| formula | space group | theory | result |
|---|---|---|---|
| HfTi2Pt4Bi4 | I-42m | PET-MAD-S 1.6 (machine-learned potential) | unit cell volume (22 atoms) 522.5 Å³ |
| barium aluminum sulfide | #97 | r²SCAN | unit cell volume (Z = 2) 360.4 Å³; volume per atom 25.74 Å³ |